Simulation summary

With r²SCAN, we obtain for Ta4Ir5Al in Pmmm an absorptive part ε2 of the interband dielectric function averaged from 800 to 2500 nm of 28.